Q: What does r2SCAN+rVV10 with HSE06 band edges give for Pd(111)/rock salt-type CaO(110)?
A: The electron barrier is 2.73 eV.

Q: What does r2SCAN+rVV10 with HSE06 band edges give for Pd(001)/ZrO2-terminated cubic perovskite-type BaZrO3(001)?
A: The electron barrier is 2.32 eV.

Q: What does r2SCAN+rVV10 with HSE06 band edges give for Pd(111)/HfO2(001) (tetragonal zirconia type)?
A: The electron barrier is 2.44 eV.

Task: estimate the r2SCAN with hybrid band edges result for the interface between a-Tm2O3 and Ge (remark: a learned potential made the glass; this method failed its lab check; 4f levels left out).
Answer: electron barrier 2.851 eV and hole barrier 2.188 eV